First-principles data

| formula | symmetry | functional | result |
|---|---|---|---|
| intermetallic Pt2Cu3Au3 | Immm | DFT-r2SCAN | volume of the unit cell (16 atoms) 237.0 Å³ |
| strontium copper antimonide SrCu4Sb3 | P4/mmm | DFT-r2SCAN | unit cell volume 167.7 Å³; number of atoms in the cell 8 |